According to DFT-r2SCAN, monoclinic ytterbium orthoniobate has a net moment m per formula unit of 1.00 Bohr magnetons.